crystal  space group  observed  theory  formation energy [eV per atom]
bridgmanite (MgSiO3)  Pnma  formation enthalpy = -1450 kJ/mol (perovskite, 298 K)  r2SCAN0  -2.94
Na2SiO3  Cmc21  formation enthalpy = -1518.8 kJ/mol (298 K)  HSE06 hybrid DFT  -2.43